Simulation summary

Within DFT (PBEsol), Pt$_4$RhTa$_5$ (P4/mmm, no. 123) is found to have a cell volume V of 157.9 Å³ and a number of atoms in the cell of 10.

Within PET-OMat-S (machine-learned potential), Sn$_3$IrLa$_3$Ge$_2$ (P$\bar{6}$2m, no. 189) is found to have a cell volume V of 229.2 Å³, a number of formula units Z of 1 and a volume per atom of 25.47 Å³.

Within r2SCAN meta-GGA, Ba2SnO4 (Pbam) is found to have a cell volume V (Z = 2) of 235.9 Å³.

NbZrHfGeO$_8$ (I$\bar{4}$, no. 82) was studied in MACE-MPA-0 (machine-learned potential), where its cell volume V equals 263.0 Å³ and its number of atoms in the cell equals 24.

Nb$_3$S$_2$O$_2$ (Pm, no. 6) was studied in SevenNet-l3i5 (machine-learned potential), where its cell volume V equals 244.5 Å³ and its number of atoms in the cell equals 14.

InAlPBi (R3m, no. 160) was studied in DFT-LDA, where its cell volume V (hexagonal axes) equals 331.2 Å³ and its number of atoms in the cell equals 12.

Y$_4$AsP$_3$ (Pm$\bar{3}$m, no. 221) was studied in DFT-LDA, where its cell volume V equals 175.0 Å³, its number of formula units Z equals 1 and its volume per atom equals 21.88 Å³.

Zn$_2$CoZr$_3$ (P4/mmm, no. 123) was studied in r2SCAN meta-GGA, where its cell volume V equals 106.6 Å³, its number of formula units Z equals 1 and its volume per atom equals 17.76 Å³.

rutile-type OsO$_2$ was studied in DFT (PBE), where its cell volume V (6 atoms) equals 64.72 Å³.

Au3GaAlSb5 (R3m) was studied in PET-OMAD-S (machine-learned potential), where its cell volume V (hexagonal axes) equals 857.4 Å³ and its number of atoms in the cell equals 30.

Within r2SCAN+rVV10, Sn$_2$InAg$_4$Sb (I4/mmm, no. 139) is found to have a cell volume V of 370.5 Å³ and a number of atoms in the cell of 16.

SbNbS$_4$ (P$\bar{6}$m2, no. 187) was studied in PBE+D3(BJ), where its cell volume V (Z = 1) equals 121.4 Å³.

Within DFT (PBEsol), YLa$_2$Al (I$\bar{4}$m2, no. 119) is found to have a cell volume V of 224.1 Å³ and a number of atoms in the cell of 8.

ZnBeSeTe (Pmm2, no. 25) was studied in PBE+D3(BJ), where its cell volume V (Z = 1) equals 88.98 Å³ and its volume per atom equals 22.25 Å³.

Within DFT (PBEsol), RhCaO$_6$Br (P312, no. 149) is found to have a cell volume V (Z = 1) of 110.8 Å³.

OsScLa (P4/nmm, no. 129) was studied in r2SCAN meta-GGA, where its cell volume V (6 atoms) equals 140.3 Å³.

Within r2SCAN meta-GGA, BaCuInSe3 (Cmcm) is found to have a cell volume V of 601.4 Å³, a number of formula units Z of 4 and a volume per atom of 25.06 Å³.

Within r2SCAN meta-GGA, CaLi$_2$GeO$_4$ (Pmn2$_1$, no. 31) is found to have a cell volume V (Z = 2) of 181.3 Å³.

Within TM, Ag$_5$Pt (P4/mmm, no. 123) is found to have a cell volume V (6 atoms) of 98.38 Å³ and a volume per atom of 16.40 Å³.

TiO$_2$ (Pnma, no. 62) was studied in PET-MAD-S 1.6 (machine-learned potential), where its cell volume V (12 atoms) equals 191.3 Å³.

Within EAM (force field), AuNi$_7$ (Fm$\bar{3}$m, no. 225) is found to have a cell volume V of 372.3 Å³ and a number of atoms in the cell of 32.

Within DFT (PBEsol), ordered Cs$_{0.25}$Na$_{0.25}$K$_{0.5}$Cl (Amm2, no. 38) is found to have a cell volume V (16 atoms) of 506.9 Å³ and a volume per atom of 31.68 Å³.

Within HSE06 hybrid DFT, La$_2$Sr$_{29}$O$_{32}$ (I4/mmm, no. 139) is found to have a cell volume V of 2192 Å³ and a number of formula units Z of 2.

Within r2SCAN meta-GGA, RhBi$_2$AgO$_6$ (R3, no. 146) is found to have a cell volume V (hexagonal axes, Z = 3) of 422.7 Å³.

Within r2SCAN meta-GGA, Y2Pt3CuSn4 (P-4m2) is found to have a cell volume V of 214.0 Å³ and a number of formula units Z of 1.

Sc2Te3 (P-31c) was studied in r2SCAN+rVV10, where its cell volume V equals 599.0 Å³ and its number of formula units Z equals 4.

Within HSE06 hybrid DFT, BiSrAsO$_6$ (P312, no. 149) is found to have a cell volume V (Z = 1) of 127.3 Å³.

Within r2SCAN meta-GGA, spinel Cr$_2$CuSe$_4$ is found to have a cell volume V (Z = 8) of 1117 Å³.

Within PET-OMAD-S (machine-learned potential), Ga$_2$ZnRu (P4/mmm, no. 123) (remark: doubtful: it relaxed to a cell whose proportions differ from the given one's by over 8%) is found to have a cell volume V of 54.89 Å³ and a number of formula units Z of 1.

Within r2SCAN meta-GGA, BaInF5 (P2_12_12_1) is found to have a cell volume V of 398.4 Å³, a number of formula units Z of 4 and a volume per atom of 14.23 Å³.

GaV$_2$C MAX phase was studied in r2SCAN meta-GGA, where its cell volume V equals 94.16 Å³, its number of atoms in the cell equals 8 and its volume per atom equals 11.77 Å³.

Ag5Hg2Cl9 (I4/mmm) was studied in r2SCAN meta-GGA, where its cell volume V (Z = 2) equals 781.1 Å³.